With r2SCAN meta-GGA, we obtain for BaSiSeS2 in Pnma a calculated band gap of 2.41 eV.

With r2SCAN meta-GGA, we obtain for the 119Sn Mössbauer spectrum of LaCuAuSn2 in P4/nmm a mean isomer shift against CaSnO3 or SnO2 of 1.86 mm/s.

With r2SCAN meta-GGA, we obtain for Sr₅V₃O₁₂(O₂) in P6₃/m, no. 176 (T/K = 300) a lattice thermal conductivity of 1.1 W/(m K), an isotopically pure lattice thermal conductivity of 1.1 W/(m K), a lattice thermal conductivity in 100 nm grains of 1.0 W/(m K), a lattice thermal diffusivity of 0.52 mm²/s, an isochoric heat capacity of 2.18 MJ/(m³ K) and a heat capacity weighted anharmonic linewidth percent of frequency of 7.7.

With r2SCAN meta-GGA, we obtain for Mg₂WRh₃ in P4/mmm, no. 123 a colour CIELAB (L*) of 81, a colour CIELAB (a*) of 2, a colour CIELAB (b*) of 5 and a colour CIELAB (C*) of 6.

Calculations on Na₃FeS₃ in P2₁/c, no. 14 with r2SCAN meta-GGA yield an elastic constant (C44) of 15.2 GPa, an elastic constant (C55) of 16.6 GPa, an elastic constant (C66) of 10.2 GPa, an elastic constant (C15) of -0.1 GPa, an elastic constant (C25) of 6.0 GPa and an elastic constant (C35) of 1.8 GPa.

Calculations on Mg₂Ru₂Sn in P4/mbm, no. 127 with r2SCAN meta-GGA yield a field gradient Vzz (Mg) of 1.97 ×10²¹ V/m², a field gradient's asymmetry (Mg) of 0.55, a quadrupole coupling size (Mg) of 9.46 MHz, a highest NQR line (Mg) of 2.70 MHz, a field gradient Vzz (Ru) of 7.59 ×10²¹ V/m² and a field gradient's asymmetry (Ru) of 0.17.

With HSE06 hybrid DFT, we obtain for Ge on Zr's site in Zr3GeO8 in I-42m (site 4d at 0 0.5 0.25) (remark: further charges may be stable) a transition level above valence band (+3/0) of 0.78 eV, a transition level below conduction band (+3/0) of 4.94 eV, a transition level above valence band (0/-2) of 4.36 eV and a transition level below conduction band (0/-2) of 1.36 eV.

Calculations on Ho₄PdGa₁₂ in Im3̄m, no. 229 with r2SCAN meta-GGA yield a states at the Fermi level of 0.18 per eV per atom.

With HISS, we obtain for a sheet of Sb₂STe₂ in R3̄m, no. 166 (number of layers: 2) a surface electron affinity of 4.18 eV.

With r2SCAN meta-GGA, we obtain for Zr₂Pt₉Al in P4/mmm, no. 123 a quadrupole coupling size (Al) of 0.274 MHz and a highest NQR line (Al) of 0.082 MHz.

Calculations on the 119Sn Mössbauer spectrum of Rh₂SnAs in Pmn2₁, no. 31 with r2SCAN meta-GGA yield an isomer shift against CaSnO3 or SnO2 (Sn) of 1.71 mm/s, a quadrupole splitting (Sn) of 1.15 mm/s, a field gradient Vzz (Sn) of -12.1 ×10²¹ V/m² and a field gradient's asymmetry (Sn) of 0.97.

Calculations on BaSi₆N₈ in Imm2, no. 44 with r²SCAN, at 300 K with vibrations yield a volume at 300 K with vibrations by r2SCAN of 12.08 Å³ per atom.

Calculations on a Ru atom occupying a C lattice site in 4H-silicon carbide (Wyckoff 2a (0, 0, 0.19), at the chemical potential limit that most favors the defect) with r²SCAN with HSE06 band edges yield a formation energy with Fermi level at valence band top (charge +4) of 5.24 eV, a formation energy with Fermi level at valence band top (charge +2) of 4.49 eV, a formation energy with Fermi level at valence band top (charge +1) of 5.23 eV, a formation energy with Fermi level at valence band top (charge 0) of 6.08 eV, a formation energy with Fermi level at valence band top (charge -1) of 9.03 eV and a formation energy with Fermi level at valence band top (charge -2) of 12.09 eV.

With r2SCAN meta-GGA, we obtain for erbium trialuminide (ErAl₃) in Pm3̄m, no. 221 a nearest neighbours (Er–Al) of 2.97 Å.

With r²SCAN+rVV10, we obtain for NbCu₃Po₄ in P4̄3m, no. 215 a density of 8.44 g/cm³ and a cohesive energy of 3.69 eV/atom.

With r²SCAN shifted to the HSE06 gap, we obtain for SrCuF₆ in P1̄, no. 2 a calculated onset above band gap of 0.10 eV, an onset of direct absorption at 10 per μm of 2.02 eV, a direct absorption at 589 nm of 12 per μm and an efficiency of an ideal solar cell 0.5 μm thick by direct absorption of 19.7 %.